Simulation summary

Formula	Symmetry	Functional	Remark	Energy difference ΔE with respect to the P3m1 phase [meV per atom]
rock-salt cadmium sulfide	Fm3̄m	r²SCAN	doubtful: it includes the strain energy of another functional's geometry	84.52